First-principles data

CrFe2Ni5 (I4/mmm) by r2SCAN (remark: doubtful: it relaxed to a cell whose proportions differ from the given one's by over 8%) => unit cell volume 182.8 Å³, number of formula units Z 2